First-principles data

Calculations on La₈Gd₈Al₁₆O₄₇ (lanthanum gadolinium aluminum oxide) in #6 with r2SCAN meta-GGA yield a unit-cell volume (79 atoms) of 850.8 Å³.

With DFT (PBE), we obtain for Na₂Ti₃O₇ (sodium titanium oxide) in #11 a unit-cell volume of 298.3 Å³ and a number of formula units Z of 2.